Calculations on a 2D form of 1T-SnSSe (1 ML) with PBE+D3(BJ) yield a cleaving energy of 0.34 J/m2.
With SevenNet-l3i5+D3(BJ) (machine-learned potential), we obtain for a 2D form of tetragonal LiOH (space group No. 129) (4L) a cleaving energy of 0.45 J/m2.
Calculations on a sheet of rhombohedral Bi2Se3 (space group R-3m) (2 layers) with SevenNet-l3i5+D3(BJ) (machine-learned potential) yield a cleaving energy of 0.39 J/m2.
Calculations on a sheet of MoSeTe (space group P-3m1) (1 layer) with PET-MAD-S 1.6+D3(BJ) (machine-learned potential) yield a cleaving energy of 0.43 J/m2.
With vdW-DF, we obtain for a 2D form of hexagonal ZrS<sub>2</sub> (zirconium sulfide) (space group No. 194) (2L) a cleaving energy of 0.32 J/m2.
With PET-OMAD-S+D3(BJ) (machine-learned potential), we obtain for a 2D form of 1T-HfS<sub>2</sub> (space group No. 164) (4L) a cleaving energy of 0.69 J/m2.
With rev-vdW-DF2, we obtain for a sheet of GeGa2Te4 (space group R3m) (2 layers) (remark: doubtful) a cleaving energy of 0.34 J/m2.
Calculations on a 2D form of orthorhombic Ni<sub>2</sub>PClBr<sub>2</sub> (space group No. 25) (1 ML) with PBE+D3(BJ) (remark: doubtful) yield a cleaving energy of 0.30 J/m2.
With PBE+D3(BJ), we obtain for a sheet of WMoSSe3 (space group Pmn21) (3 layers) a cleaving energy of 0.60 J/m2.
With rev-vdW-DF2, we obtain for a 2D form of graphite (C) (space group No. 194) (3L) a cleaving energy of 0.39 J/m2.
With PBE+D3(BJ), we obtain for a 2D form of rhombohedral Sb<sub>2</sub>SeTe<sub>2</sub> (space group No. 160) (1 ML) a cleaving energy of 0.48 J/m2.
With PBE+D3(BJ), we obtain for a 2D form of 3R-MoS<sub>2</sub> (space group No. 160) (2L) a cleaving energy of 0.55 J/m2.
Calculations on a 2D form of orthorhombic SnSe (space group No. 62) (2L) with rev-vdW-DF2 (remark: doubtful) yield a cleaving energy of 0.49 J/m2.
Calculations on a sheet of TiS2 (space group P-3m1) (2 layers) with PBE+D3(BJ) yield a cleaving energy of 0.56 J/m2.
Calculations on a sheet of In3Ga5Se8 (space group Cm) (1 layer) with PBE+D3(BJ) yield a cleaving energy of 0.30 J/m2.
Calculations on a sheet of 4H-SnS2 (space group P63mc) (2 layers) with PBE+D3(BJ) yield a cleaving energy of 0.33 J/m2.
Calculations on a sheet of In3GaSe4 (space group Pm) (2 layers) with SevenNet-0+D3(BJ) (machine-learned potential) yield a cleaving energy of 0.30 J/m2.
With r2SCAN+rVV10, we obtain for a 2D form of hexagonal SiC (space group No. 187) (1 ML) a cleaving energy of 0.40 J/m2.
Calculations on a 2D form of hexagonal InGaSe<sub>2</sub> (indium gallium selenide) (space group No. 186) (2L) with DFT-LDA yield a cleaving energy of 0.22 J/m2.
With MACE-MPA-0+D3(BJ) (machine-learned potential), we obtain for a 2D form of monoclinic Hf<sub>4</sub>ZrS<sub>10</sub> (hafnium zirconium sulfide) (space group No. 12) (1 ML) a cleaving energy of 0.40 J/m2.
Calculations on a 2D form of 1T-SnSe<sub>2</sub> (2L) with SevenNet-l3i5+D3(BJ) (machine-learned potential) yield a cleaving energy of 0.34 J/m2.
With rev-vdW-DF2, we obtain for a sheet of WHfSe4 (space group Cm) (1 layer) a cleaving energy of 0.37 J/m2.
With PBE+D3(BJ), we obtain for a 2D form of trigonal ZrSSe (space group No. 156) (1 ML) a cleaving energy of 0.42 J/m2.
With r2SCAN+rVV10, we obtain for a 2D form of hexagonal BN (space group No. 187) (1 ML) a cleaving energy of 0.36 J/m2.
Calculations on a 2D form of 3R-WS<sub>2</sub> (2L) with r2SCAN+D3(BJ)-ATM yield a cleaving energy of 0.33 J/m2.
Calculations on a sheet of TiSn2Se6 (space group C2/m) (1 layer) with PBE+D3(BJ) yield a cleaving energy of 0.40 J/m2.
With r2SCAN+D3(BJ), we obtain for a sheet of WSeS (space group C2/m) (1 layer) a cleaving energy of 0.45 J/m2.
Calculations on a 2D form of monoclinic In<sub>3</sub>GaS<sub>4</sub> (indium gallium sulfide) (space group No. 8) (1 ML) with DFT-LDA yield a cleaving energy of 0.24 J/m2.
With DFT-LDA, we obtain for a 2D form of monoclinic Ge<sub>2</sub>SSe (space group No. 6) (1 ML) a cleaving energy of 0.50 J/m2.
With r2SCAN+D3(BJ), we obtain for a sheet of B4N3P (space group R-3m) (5 layers) a cleaving energy of 0.32 J/m2.
Calculations on a sheet of Cd3ZnCl8 (space group C2/m) (2 layers) with PBE+D3(BJ) yield a cleaving energy of 0.20 J/m2.
With optB88-vdW, we obtain for a sheet of GeBiInTe4 (space group R3m) (2 layers) a cleaving energy of 0.40 J/m2.